{"compound": "Ga2Al2PSb3", "space_group": "R3m", "method": "PBEsol", "cell volume V (hexagonal axes) [Å³]": 640.9, "number of formula units Z": 3}
{"compound": "PuHf2O6", "space_group": "P21/c", "method": "r2SCAN", "conventional cell volume (18 atoms) [Å³]": 219.1, "volume per atom [Å³]": 12.17}
{"compound": "CdZnS2", "space_group": "Cm", "method": "PBEsol", "conventional cell volume (16 atoms) [Å³]": 348.4}
{"compound": "Si7C", "space_group": "P-43m", "method": "PBE", "unit cell volume [Å³]": 140.7, "number of formula units Z": 1, "volume per atom [Å³]": 17.58}